Computed values

r²SCAN+U gives FeCrO3 in R-3, rhombohedral a strain at the best match to Ni(111) that keeps its symmetry of 2.2 %, a smallest cell that fits Ni(111) within 2% of 68 Å², a strain at the best simple match to Ni(111) that keeps its symmetry of 2.2 % and a strain at the best simple match to Ni(111) of 2.2 %.